{"formula": "cesium cerium praseodymium selenide Cs2CePr2Se6", "sg": "C2/m", "xc": "r²SCAN+rVV10", "remark": "4f levels left out", "convex hull distance ΔE_hull [meV atom⁻¹]": 38, "mass per unit volume [g/cm³]": 4.75}
{"formula": "RbNa2PS4", "sg": "P-42_1c", "xc": "r²SCAN+rVV10", "convex hull distance ΔE_hull [meV atom⁻¹]": 0.0, "E_coh [eV/atom]": 3.48, "mass per unit volume [g/cm³]": 2.56}
{"formula": "calcium tantalum oxide Ca2Ta2O7", "sg": "C2/m", "xc": "DFT-r2SCAN", "convex hull distance ΔE_hull [meV atom⁻¹]": 58, "E_coh [eV/atom]": 6.90, "mass per unit volume [g/cm³]": 5.22, "formation energy with SOC [eV/atom]": -3.268}
{"formula": "TlFeO2Br2", "sg": "Pmm2", "xc": "r²SCAN+U+rVV10", "convex hull distance ΔE_hull [meV atom⁻¹]": 156, "mass per unit volume [g/cm³]": 6.20, "formation energy with SOC [eV/atom]": -0.925}
{"formula": "sodium scandium ruthenium oxide Na2Sc2RuO6", "sg": "C2/m", "xc": "DFT-r2SCAN", "convex hull distance ΔE_hull [meV atom⁻¹]": 51, "E_coh [eV/atom]": 5.59, "mass per unit volume [g/cm³]": 4.05}
{"formula": "CH3NH3F", "sg": "R3m", "xc": "r²SCAN+rVV10", "convex hull distance ΔE_hull [meV atom⁻¹]": 72, "E_coh [eV/atom]": 3.69, "mass per unit volume [g/cm³]": 1.16}
{"formula": "yttrium tin sulfide Y2SnS4", "sg": "C2/m", "xc": "r²SCAN+rVV10", "convex hull distance ΔE_hull [meV atom⁻¹]": 97, "E_coh [eV/atom]": 5.28, "mass per unit volume [g/cm³]": 3.86, "formation energy with SOC [eV/atom]": -1.782}
{"formula": "thallium mercury bromide Tl2HgBr4", "sg": "C2/m", "xc": "r²SCAN+rVV10", "convex hull distance ΔE_hull [meV atom⁻¹]": 27, "E_coh [eV/atom]": 2.40, "mass per unit volume [g/cm³]": 6.85, "formation energy with SOC [eV/atom]": -0.719}
{"formula": "iron aluminum oxide Fe2AlO4", "sg": "I-4m2", "xc": "r²SCAN+U", "convex hull distance ΔE_hull [meV atom⁻¹]": 63, "mass per unit volume [g/cm³]": 4.72}
{"formula": "potassium cobalt oxide K3CoO3", "sg": "P6_3/m", "xc": "r²SCAN+U", "convex hull distance ΔE_hull [meV atom⁻¹]": 13, "mass per unit volume [g/cm³]": 2.66}
{"formula": "C11H10N2O3", "sg": "P-1", "xc": "r²SCAN+rVV10", "convex hull distance ΔE_hull [meV atom⁻¹]": 397, "E_coh [eV/atom]": 4.92, "mass per unit volume [g/cm³]": 1.52}
{"formula": "bismuth aluminum sulfide BiAlS3", "sg": "P2_1/c", "xc": "r²SCAN+rVV10", "convex hull distance ΔE_hull [meV atom⁻¹]": 51, "E_coh [eV/atom]": 3.91, "mass per unit volume [g/cm³]": 4.67, "formation energy with SOC [eV/atom]": -0.747}
{"formula": "GdPS", "sg": "Pnma", "xc": "DFT-r2SCAN", "convex hull distance ΔE_hull [meV atom⁻¹]": 0.0, "E_coh [eV/atom]": 5.24, "mass per unit volume [g/cm³]": 5.93, "experiment": "density = 6.03 g/cm³ (single crystal, X-ray density, X-ray diffraction)"}
{"formula": "SnReO4Cl", "sg": "Pmn21", "xc": "r²SCAN+rVV10", "convex hull distance ΔE_hull [meV atom⁻¹]": 97, "E_coh [eV/atom]": 5.07, "mass per unit volume [g/cm³]": 5.57, "formation energy with SOC [eV/atom]": -1.597}
{"formula": "lithium palladium chloride LiPdCl4", "sg": "P2_1/c", "xc": "r²SCAN+rVV10", "convex hull distance ΔE_hull [meV atom⁻¹]": 20, "E_coh [eV/atom]": 3.03, "mass per unit volume [g/cm³]": 3.38}
{"formula": "rubidium copper uranium telluride RbCuUTe3", "sg": "Cmcm", "xc": "r²SCAN+rVV10", "convex hull distance ΔE_hull [meV atom⁻¹]": 0.0, "E_coh [eV/atom]": 4.03, "mass per unit volume [g/cm³]": 6.48, "formation energy with SOC [eV/atom]": -0.944}